Simulation summary

[PBEsol] Co3 Ir1 Pt8 (C2/m, #12): IrPt2–CoPt2 mixing energy (Immm endmembers as reference) = -9.369 meV/atom, Poisson's ratio ν_H in the Hill approximation = 0.316, longitudinal wave velocity of the polycrystalline aggregate = 4.738 km s⁻¹, transverse wave speed c_T in a polycrystalline solid = 2.458 km s⁻¹, θ_D from elastic constants = 339.8 K